{"formula": "Cs₂RbTh₆Ga₁₄", "sg": "P6/mmm", "xc": "r2SCAN+rVV10", "magnetic moment [μB per formula unit]": 0.00}
{"formula": "Rh₃InBi₂", "sg": "P6₃/mcm", "xc": "rev-vdW-DF2", "magnetic moment [μB per formula unit]": 0.00}
{"formula": "PbZr3O2", "sg": "Immm", "xc": "r2SCAN+rVV10", "magnetic moment [μB per formula unit]": 0.00}
{"formula": "B2 TiCo", "sg": "Pm3̄m", "xc": "DFT (LDA)", "magnetic moment [μB per formula unit]": 0.00}
{"formula": "Mn4CuAl5", "sg": "P4/mmm", "xc": "DFT-r2SCAN", "remark": "other calculations of this phase find no net moment", "magnetic moment [μB per formula unit]": 10.82}
{"formula": "CsCu₂I₃", "sg": "Cmcm", "xc": "r2SCAN+rVV10", "magnetic moment [μB per formula unit]": 0.00}
{"formula": "NiBe", "sg": "P2₁3", "xc": "DFT-r2SCAN", "magnetic moment [μB per formula unit]": 0.00}
{"formula": "FePt₃", "sg": "P4/mmm", "xc": "DFT (LDA)", "magnetic moment [μB per formula unit]": 0.00}
{"formula": "FeCo₂Ni", "sg": "C2/m", "xc": "SCAN", "remark": "another spin order may be lower", "magnetic moment [μB per formula unit]": 7.32}
{"formula": "TiVCr₂N₄", "sg": "Pmm2", "xc": "DFT-HSE06", "remark": "doubtful; another spin order may be lower", "magnetic moment [μB per formula unit]": 3.04}
{"formula": "Lu₂FeO₄", "sg": "I4/mmm", "xc": "rMS-RPBEl", "remark": "another spin order may be lower", "magnetic moment [μB per formula unit]": 2.44}
{"formula": "Li₂U₂ZrS₆", "sg": "C2/m", "xc": "DFT-r2SCAN", "magnetic moment [μB per formula unit]": 6.00}
{"formula": "Ti₂CoAl", "sg": "I4/mmm", "xc": "DFT (LDA)", "magnetic moment [μB per formula unit]": 0.33}
{"formula": "La₇Lu", "sg": "Fm3̄m", "xc": "DFT (LDA)", "magnetic moment [μB per formula unit]": 0.00}
{"formula": "CaZnNI", "sg": "Pbca", "xc": "r2SCAN+rVV10", "magnetic moment [μB per formula unit]": 0.00}
{"formula": "CuIn₂S₄", "sg": "P6₃mc", "xc": "vdW-DF", "magnetic moment [μB per formula unit]": 0.00}
{"formula": "AgAu", "sg": "P4/nmm", "xc": "DFT-r2SCAN", "magnetic moment [μB per formula unit]": 0.00}
{"formula": "K2SrZn2O4", "sg": "C2/m", "xc": "DFT-r2SCAN", "magnetic moment [μB per formula unit]": 0.00}
{"formula": "Cs₂MnSnTe₄", "sg": "Fddd", "xc": "r2SCAN+rVV10", "magnetic moment [μB per formula unit]": 0.00}
{"formula": "TaVTi₄Ga₂", "sg": "I4/mmm", "xc": "DFT-r2SCAN", "remark": "another spin order may be lower", "magnetic moment [μB per formula unit]": 2.41}
{"formula": "Na₂Pt₂In", "sg": "P4/mbm", "xc": "DFT-r2SCAN", "magnetic moment [μB per formula unit]": 0.00}
{"formula": "Cs3VSe4", "sg": "Pnma", "xc": "r2SCAN+rVV10", "magnetic moment [μB per formula unit]": 0.00}
{"formula": "Zn₃(AsO₄)₂", "sg": "P2₁/c", "xc": "DFT-HSE06", "magnetic moment [μB per formula unit]": 0.00}
{"formula": "NaFeF₄", "sg": "R3̄", "xc": "r2SCAN+U", "remark": "the magnetic order is undecided", "magnetic moment [μB per formula unit]": 0.00}
{"formula": "Sr2HfRuO6", "sg": "P4/mmm", "xc": "DFT-PBE", "remark": "another spin order may be lower", "magnetic moment [μB per formula unit]": 1.98}
{"formula": "MnFe2Co", "sg": "I4/mmm", "xc": "DFT-r2SCAN", "magnetic moment [μB per formula unit]": 2.77}
{"formula": "chalcopyrite ZnGeP2", "sg": "I-42d", "xc": "DFT-r2SCAN", "magnetic moment [μB per formula unit]": 0.00}
{"formula": "C9H8ClCoN3O3", "sg": "Cc", "xc": "r2SCAN+rVV10", "magnetic moment [μB per formula unit]": 3.0}
{"formula": "HfMnRhIr", "sg": "P4̄2m", "xc": "DFT-PBEsol", "remark": "another spin order may be lower", "magnetic moment [μB per formula unit]": 4.68}
{"formula": "TaNbSi₂N₆", "sg": "Pmm2", "xc": "DFT-r2SCAN", "magnetic moment [μB per formula unit]": 0.00}
{"formula": "PdV₂O₆", "sg": "C2/c", "xc": "DFT-HSE06", "magnetic moment [μB per formula unit]": 0.00}
{"formula": "Zr3Al", "sg": "Pm-3m", "xc": "DFT-r2SCAN", "magnetic moment [μB per formula unit]": 0.00}